Pb4O(BO3)(PO4) (P2_1/c), Pb vacancy, Wyckoff 4e, x = 0.27, y = 0.51, z = 0.77
functional: r²SCAN with HSE06 band edges
remark: further charges may be stable
zero-phonon line (ZPL) for hole capture at q = -3: 3.69 eV
structural relaxation energy after a defect of charge -3 captures a hole: 1.37 eV
average phonon energy ⟨ħω⟩ for hole trapping at a defect of charge -3: 28 meV
classical barrier for nonradiative hole capture in charge state -3: 0.98 eV
peak emission energy E_em for hole capture at charge -3 (if radiative): 2.32 eV
emission FWHM at room temperature for hole capture in charge state -3: 0.66 eV

Ca2Mg3In2 (C2/m)
functional: r²SCAN
Mg–In nearest-neighbor distance: 2.87 Å
Ca–In nearest-neighbor distance: 3.22 Å

L21 Ni2FeGa
functional: r²SCAN
absorption cross section per unit volume of a small sphere in water from 400 to 700 nm: 16 μm²/μm³
absorption cross section per unit volume of a small sphere in water from 700 to 1350 nm: 8.2 μm²/μm³

Cr4Al (I4/m), ISPIN = 1
functional: r²SCAN
V/N: 11.8 Å3/atom

PdCl5 (P-1)
functional: r²SCAN+rVV10 shifted to the HSE06 gap
n(0): 2.49
electronic part of the relative permittivity (ε_el): 6.19
index of refraction at 589 nm: 2.34
Δn (long-wavelength limit): 0.584
Δn at 589 nm: 0.633
absorption threshold for vertical transitions at α = 1 μm⁻¹: 1.78 eV

ZrTiTe4 (P2/m)
functional: r²SCAN+rVV10
reflectance at 450 nm: 35 %
reflectance at 550 nm: 30 %
reflectance at 633 nm: 39 %
reflectance at 650 nm: 41 %

magnesium hexafluorotitanate (R-3), n-type carriers
functional: HSE06 + spin-orbit coupling
remark: The electrons are so heavy that they may hop rather than move in bands, which the calculation assumes
Seebeck coefficient S at T = 600 K and doping concentration 1e+18 cm⁻³: -931 uV/K
Seebeck coefficient S at T = 600 K and doping concentration 1e+19 cm⁻³: -733 uV/K
Seebeck coefficient S at T = 600 K and doping concentration 1e+20 cm⁻³: -534 uV/K
Seebeck coefficient S at T = 600 K and doping concentration 1e+21 cm⁻³: -335 uV/K

Ga5P3Te3 (Cm)
functional: r²SCAN
ΔE_f: -0.38 eV atom⁻¹

Cs3Bi7Se12 (Cm)
functional: r²SCAN+rVV10
ΔE_f: -0.72 eV atom⁻¹

Ir2Si3 (P6_3/mmc)
functional: r²SCAN
width of the hyperbolic region: 0.00 eV
average interband dielectric loss factor ε″ over the 800–2500 nm band: 24

SmPt4In (F-43m), (100) surface, ending in half a plane of Sm over 2 Pt
functional: r²SCAN
work function: 3.57 eV

C16H12FeN6S4 (P2_1/c)
functional: r²SCAN+rVV10
electric field gradient V_zz at Fe: -9.46 ×10²¹ V/m²
Fe quadrupolar asymmetry parameter η_Q: 0.57

V4Cr3Rh (P4/mmm)
functional: r²SCAN + spin-orbit coupling
V orbital magnetic moment (spin quantization axis along c): -0.017 μB
m_orb(V) for M ∥ a: -0.018 μB

SrCo2O3 (Cmmm)
functional: r²SCAN
ΔE_f: -1.64 eV atom⁻¹

Sr3Cu2O4F2 (I4/mmm)
functional: r²SCAN
energy above the convex hull: 31 meV per atom
cohesive energy: 4.93 eV atom⁻¹
mass per unit volume: 5.40 g/cm3

SrZrPt2Zn2 (P-3m1)
functional: r²SCAN
PDOS(E_F) of strontium 4d orbitals per eV per atom of Sr: 0.55
PDOS(E_F) of zirconium 4d orbitals per eV per atom of Zr: 1.19
PDOS(E_F) of platinum 5d orbitals per eV per atom of Pt: 0.23
PDOS(E_F) of zinc 3d orbitals per eV per atom of Zn: 0.010

Mn5GeB2 (I4/mcm)
functional: PBEsol+DMFT at 600 K with a fixed double counting, paramagnetic
DMFT gap in the paramagnetic phase: 0.0 eV
largest unscreened (instantaneous) local moment along one axis within DMFT: 2.51 μB
largest persistent on-site moment along one axis in the paramagnetic DMFT solution: 1.66 μB

C16H13ClO2 (P21)
functional: r²SCAN+rVV10
Cl 3p electron count per atom (filled states): 5.1
occupied Cl 3p band centre relative to the VBM: -3.61 eV

SrTiPt2Zn (I-4m2)
functional: r²SCAN
mean Sr Bader volume: 17.8 Å^3
mean Ti Bader volume: 11.6 Å^3
mean Pt Bader volume: 28.1 Å^3
mean Zn Bader volume: 14.8 Å^3

BaTaSe3 (P6_3/mmc), (10-10) surface plane, 18.4 Å slab
functional: GAM
work function: 3.10 eV

alpha-germanium nitride
functional: r²SCAN shifted to the HSE06 gap
absorption threshold for vertical transitions at α = 1 μm⁻¹: 4.36 eV
calculated E_onset − E_g: 0.56 eV
absorption threshold for vertical transitions at α = 10 μm⁻¹: 5.47 eV
α_dir(589 nm): 0.00 per μm
ideal PCE at 0.5 μm absorber thickness (direct transitions only): 0.0 %

MgZr3O (Pm-3m)
functional: PBEsol+U
V/N: 17.8 Å3/atom

Sr2PtCo3 (R-3m)
functional: BLYP
average DOS within approximately ±0.2 eV of the Fermi level: 1.134 states/eV per atom
spin polarization P close to the Fermi level: -60.01 %
maximum atom-resolved spin moment: 1.449 μB

NaCd2InSe4 (I-42m)
functional: PET-OMAD-S+D3(BJ) (machine-learned potential)
remark: without LO-TO splitting
highest-frequency Γ mode without LO–TO splitting: 224 cm⁻¹